When conduction electrons in beta-Ca<sub>2</sub>SiO<sub>4</sub> (P2<sub>1</sub>/c, no. 14) is calculated with r²SCAN with spin–orbit coupling, the thermopower at 600 K for a doping level of 1e+18 cm⁻³ is -499 μV/K, the thermopower at 600 K for a doping level of 1e+19 cm⁻³ is -303 μV/K and the thermopower at 600 K for a doping level of 1e+20 cm⁻³ is -128 μV/K.